DFT results

Mn3CrP6Te2O24 [P1] by r2SCAN+U => zz component of the Cr electric-field-gradient tensor in its principal axis system 3.46 ×10²¹ V/m², EFG asymmetry parameter η at the Cr site 0.99, unsigned quadrupole coupling constant (QCC) of Cr 12.5 MHz, position of the highest-frequency peak in the chromium NQR spectrum 7.22 MHz
AgBaSr5 [P21/m] by r2SCAN meta-GGA => zz component of the Ba electric-field-gradient tensor in its principal axis system -3.69 ×10²¹ V/m², EFG asymmetry parameter η at the Ba site 0.19, unsigned quadrupole coupling constant (QCC) of Ba 21.1 MHz, position of the highest-frequency peak in the barium NQR spectrum 10.6 MHz, zz component of the Ag electric-field-gradient tensor in its principal axis system -2.58 ×10²¹ V/m², EFG asymmetry parameter η at the Ag site 0.14